{"compound": "tetragonal CeSiO4 (cerium(IV) orthosilicate)", "space_group": "I41/amd", "system": "Y incorporated on the Ce sublattice", "method": "r2SCAN with HSE06 band edges", "remark": "further charges may be stable", "unpaired electrons (charge 0)": 1, "unpaired electrons (charge -1)": 0.00}
{"compound": "monoclinic La2GaN3", "space_group": "C2/c", "system": "Mg incorporated on the Ga sublattice", "method": "r2SCAN with HSE06 band edges", "remark": "further charges may be stable", "unpaired electrons (charge 0)": 1, "unpaired electrons (charge -1)": 0.00}
{"compound": "tetragonal ordered Mg0.75Cd0.25Te", "space_group": "P-4m2", "system": "Al incorporated on the Mg sublattice, Wyck. 2f, x/a = 0.5, y/b = 0.5, z/c = 0.25", "method": "r2SCAN+rVV10 with HSE06 band edges", "unpaired electrons (charge +1)": 0.00, "unpaired electrons (charge 0)": 1, "unpaired electrons (charge -1)": 0.00}
{"compound": "Al4C2SeS", "space_group": "I-4", "system": "Al vacancy", "method": "r2SCAN with HSE06 band edges", "unpaired electrons (charge +3)": 0.00, "unpaired electrons (charge +2)": 1, "unpaired electrons (charge +1)": 0.00, "unpaired electrons (charge -1)": 2}
{"compound": "rhombohedral IrTe6Br3", "space_group": "R-3c", "system": "O incorporated on the Br sublattice", "method": "r2SCAN+rVV10 with HSE06 band edges", "remark": "further charges may be stable", "unpaired electrons (charge 0)": 1, "unpaired electrons (charge -1)": 0.00}
{"compound": "orthorhombic Ca3AsN", "system": "O incorporated on the As sublattice", "method": "r2SCAN with HSE06 band edges", "unpaired electrons (charge +1)": 0.00, "unpaired electrons (charge 0)": 1, "unpaired electrons (charge -1)": 0.00}
{"compound": "orthorhombic CaZnO2", "space_group": "Pna21", "system": "N incorporated on the O sublattice, 4a (0.1, 0.14, 0.45)", "method": "r2SCAN with HSE06 band edges", "unpaired electrons (charge +1)": 2, "unpaired electrons (charge 0)": 1, "unpaired electrons (charge -1)": 0.00}
{"compound": "21R-carborundum", "space_group": "R3m", "system": "Ni incorporated on the Si sublattice, 3a (0, 0, 0.24)", "method": "r2SCAN with HSE06 band edges", "unpaired electrons (charge +2)": 0.00, "unpaired electrons (charge +1)": 1, "unpaired electrons (charge 0)": 2, "unpaired electrons (charge -1)": 3, "unpaired electrons (charge -2)": 2}
{"compound": "Sr3Te2S", "space_group": "I4/mmm", "system": "Li on Sr's site, site 2a at 0 0 0", "method": "r2SCAN+rVV10 with HSE06 band edges", "remark": "further charges may be stable", "unpaired electrons (charge 0)": 1, "unpaired electrons (charge -1)": 0.00}
{"compound": "1:2 ordered perovskite barium magnesium niobium oxide", "system": "vacant Mg site", "method": "r2SCAN with HSE06 band edges", "remark": "further charges may be stable", "unpaired electrons (charge +3)": 1, "unpaired electrons (charge -2)": 0.00}
{"compound": "monoclinic ScVO2(SeO3)2", "space_group": "P21/c", "system": "vacant O site, atomic position 4e: 0.5, 0.57, 0.97", "method": "r2SCAN with HSE06 band edges", "unpaired electrons (charge +2)": 0.00, "unpaired electrons (charge +1)": 1, "unpaired electrons (charge 0)": 0.00, "unpaired electrons (charge -1)": 1}
{"compound": "orthorhombic LaV2O6(IO3)", "space_group": "Pbcm", "system": "La interstitial", "method": "r2SCAN with HSE06 band edges", "remark": "further charges may be stable", "unpaired electrons (charge +3)": 0.00, "unpaired electrons (charge +2)": 1, "unpaired electrons (charge 0)": 1}
{"compound": "tetragonal Cu2BeSiS4", "space_group": "I-42m", "system": "Mg incorporated on the Cu sublattice", "method": "r2SCAN with HSE06 band edges", "unpaired electrons (charge +1)": 0.00, "unpaired electrons (charge 0)": 1, "unpaired electrons (charge -1)": 0.00}
{"compound": "dolomite-type barium titanium borate", "space_group": "R-3", "system": "Si incorporated on the B sublattice", "method": "r2SCAN with HSE06 band edges", "remark": "further charges may be stable; The perfect crystal gains by a distortion that a defect or a carrier set off in another calculation, so it is probably unstable at 0 K, and these numbers are for the undistorted form", "unpaired electrons (charge +1)": 0.00, "unpaired electrons (charge 0)": 1}
{"compound": "orthorhombic BaAl4O7", "space_group": "Pnma", "system": "Mg incorporated on the Al sublattice, Wyckoff position 8d at (0.16, 0.0, 0.8)", "method": "r2SCAN with HSE06 band edges", "remark": "further charges may be stable", "unpaired electrons (charge 0)": 1, "unpaired electrons (charge -1)": 0.00}
{"compound": "Lu4Zr3O12", "space_group": "P1", "system": "O vacancy, site 1a at 0.57 0.12 0.46", "method": "r2SCAN with HSE06 band edges", "remark": "further charges may be stable", "unpaired electrons (charge +2)": 0.00, "unpaired electrons (charge +1)": 1, "unpaired electrons (charge 0)": 0.00, "unpaired electrons (charge -1)": 1, "unpaired electrons (charge -2)": 0.00}
{"compound": "monoclinic Ba6Te3SeS2", "space_group": "C2/m", "system": "vacant S site", "method": "r2SCAN+rVV10 with HSE06 band edges", "remark": "further charges may be stable", "unpaired electrons (charge +2)": 0.00, "unpaired electrons (charge +1)": 1, "unpaired electrons (charge 0)": 0.00}
{"compound": "monoclinic SbO2F", "space_group": "Cc", "system": "H interstitial", "method": "r2SCAN with HSE06 band edges", "remark": "further charges may be stable", "unpaired electrons (charge +1)": 0.00, "unpaired electrons (charge 0)": 1}
{"compound": "orthorhombic ZnAlON", "space_group": "Pmc21", "system": "vacant N site", "method": "r2SCAN with HSE06 band edges", "remark": "further charges may be stable", "unpaired electrons (charge +3)": 0.00, "unpaired electrons (charge +1)": 0.00, "unpaired electrons (charge 0)": 1}
{"compound": "benitoite-type BaSnSi3O9", "system": "Sn-on-Ba antisite", "method": "r2SCAN with HSE06 band edges", "remark": "further charges may be stable", "unpaired electrons (charge 0)": 0.00, "unpaired electrons (charge -1)": 1}
{"compound": "trigonal Nb3SBr7", "space_group": "P3m1", "system": "Te incorporated on the Br sublattice, Wyck. 3d, x/a = 0.83, y/b = 0.17, z/c = 0.73", "method": "r2SCAN+rVV10 with HSE06 band edges", "unpaired electrons (charge +1)": 0.00, "unpaired electrons (charge 0)": 1, "unpaired electrons (charge -1)": 0.00}
{"compound": "rhombohedral Ba2NH (barium hydride nitride)", "space_group": "R-3m", "system": "N interstitial", "method": "r2SCAN with HSE06 band edges", "remark": "further charges may be stable", "unpaired electrons (charge +3)": 0.00, "unpaired electrons (charge +2)": 1, "unpaired electrons (charge +1)": 2, "unpaired electrons (charge -1)": 0.00}
{"compound": "hexagonal Ca(OH)Cl (calcium hydroxide chloride)", "space_group": "P63mc", "system": "vacant Cl site", "method": "r2SCAN with HSE06 band edges", "remark": "further charges may be stable", "unpaired electrons (charge +1)": 0.00, "unpaired electrons (charge 0)": 1, "unpaired electrons (charge -1)": 0.00}
{"compound": "double perovskite barium magnesium tungstate", "system": "Al incorporated on the Mg sublattice", "method": "r2SCAN with HSE06 band edges", "remark": "further charges may be stable", "unpaired electrons (charge +1)": 0.00, "unpaired electrons (charge 0)": 1}